{"compound": "KBa4Np3O12", "space_group": "R-3", "method": "r2SCAN+U", "Np spin moment magnitude (with SOC) [μ_B]": 1.58, "total spin moment (SOC included) [μB per formula unit]": 5.64}
{"compound": "MnPt3", "space_group": "I4/mmm", "method": "r²SCAN", "Mn spin moment magnitude (with SOC) [μ_B]": 4.02}